DFT results

Mg2Pt3Sc in P4/mmm, #123 by r2SCAN => lightness in the CIE L*a*b* color space 84, CIELAB a* (+ red, − green) -1, b* value 7, colour coordinate C* (CIELAB) 7
Lu8Te in P-62m, #189 by r2SCAN => lightness in the CIE L*a*b* color space 77, CIELAB a* (+ red, − green) 1, b* value -1, colour coordinate C* (CIELAB) 1
BaCuSe4Te2 in I-42m, #121 by r²SCAN+rVV10 => lightness in the CIE L*a*b* color space 64, CIELAB a* (+ red, − green) 4, b* value 3, colour coordinate C* (CIELAB) 6
La2YS3 in P-3m1 by r2SCAN => lightness in the CIE L*a*b* color space 73, CIELAB a* (+ red, − green) 16, b* value 25, colour coordinate C* (CIELAB) 30
YRhIn in Pnma by r2SCAN => lightness in the CIE L*a*b* color space 78, CIELAB a* (+ red, − green) -1, b* value -4, colour coordinate C* (CIELAB) 5
LaNiP2Pd in P4/nmm, #129 by r2SCAN => lightness in the CIE L*a*b* color space 72, CIELAB a* (+ red, − green) 4, b* value 2, colour coordinate C* (CIELAB) 5
Ba2Ge4MgPt3 in P-4m2, #115 by r2SCAN => lightness in the CIE L*a*b* color space 76, CIELAB a* (+ red, − green) 0.00, b* value 13, colour coordinate C* (CIELAB) 13
Ag3AlCa2Zn4 in P-4m2, #115 by r2SCAN => lightness in the CIE L*a*b* color space 91, CIELAB a* (+ red, − green) 1, b* value 7, colour coordinate C* (CIELAB) 7
Ag2Cl2I in Immm, #71 by r²SCAN+rVV10 => lightness in the CIE L*a*b* color space 74, CIELAB a* (+ red, − green) -3, b* value 62, colour coordinate C* (CIELAB) 62
La2MgPd2 in P4/mbm, #127 by r2SCAN => lightness in the CIE L*a*b* color space 77, CIELAB a* (+ red, − green) 0.00, b* value 6, colour coordinate C* (CIELAB) 6
HfRh5Ge in P4/mmm by r2SCAN => lightness in the CIE L*a*b* color space 77, CIELAB a* (+ red, − green) 2, b* value -7, colour coordinate C* (CIELAB) 7
Zr2InGa2 in P4/mbm by r2SCAN => lightness in the CIE L*a*b* color space 75, CIELAB a* (+ red, − green) 2, b* value -3, colour coordinate C* (CIELAB) 3